Calculated properties

r2SCAN+U run on LaCrO3 in Pnma finished: min ω_opt(Γ) over both magnetic orders = 71 1/cm, spin-phonon shift at the Brillouin zone centre = 24 1/cm